| formula | symmetry | system | method | result |
|---|---|---|---|---|
| Ti₄WPd₃ | P4/mmm | - | LDA (VWN) | density of states within about 0.2 eV of the Fermi level 1.235 states/eV per atom |
| antiperovskite Ce₃InC | - | - | DFT-r2SCAN | interband ε2 (0.5 eV) 20; interband ε2 (0.75 eV) 45; interband ε2 (1 eV) 40; interband ε2 (1.25 eV) 26; interband ε2 (1.5 eV) 22; interband ε2 (2 eV) 17 |
| LiAuSb | F-43m | - | DFT-r2SCAN | states at the Fermi level per eV per atom of its element (Au 5d) 0.21; states at the Fermi level per eV per atom of its element (Sb 5s) 0.025; states at the Fermi level per eV per atom of its element (Sb 5p) 0.84 |
| TlI3 | R-3m | - | r²SCAN+rVV10 | mean electron mass 0.34 electron masses |
| Rb₂Pb₂TeO₆ | C2/m | - | DFT-r2SCAN | hole mass (along a) 0.77 m_e; hole mass (along b) 0.77 m_e |
| Co₂Ti₃P₆TeO₂₄ | R3 | - | r²SCAN+U | electron mass (along c) 47 m_e |
| InGa₃N₃As | Cm | +2% (010) biaxial strain | DFT-PBEsol | volume 15.0 Å³ per atom |
| ZnAl₆As₄Se₄ | P4̄2₁m | - | r²SCAN+rVV10 | bulk modulus 59 GPa |